compound, space group, functional, remark, result
Ba₂Rh₃PdSn₄, P-4m2, r2SCAN meta-GGA, -, Poisson's ratio ν 0.41; crystallographic density D_x 8.17 g/cm^3; K 86.7 GPa; longitudinal wave velocity 3.63 km s⁻¹
BaPtCuZn, R3m, r2SCAN meta-GGA, -, reflectivity (450 nm) 50 %; reflectivity (550 nm) 49 %; reflectivity (633 nm) 52 %; reflectivity (650 nm) 53 %
Al₃GaO₆, Pc, r2SCAN meta-GGA, -, lowest Γ-point phonon frequency excluding acoustic modes (imaginary reported as negative) 171.6 cm-1; one-third of the trace of the high-frequency dielectric tensor 3.433; zero-frequency electronic refractive index (directional average) 1.853
SnS/HfSe₃ bilayer, -, r2SCAN+rVV10 with HSE06 band edges, "unreliable, as it has next to no gap; this method failed a lab check: barrier for holes", barrier height for holes going from HfSe₃ to SnS -0.468 eV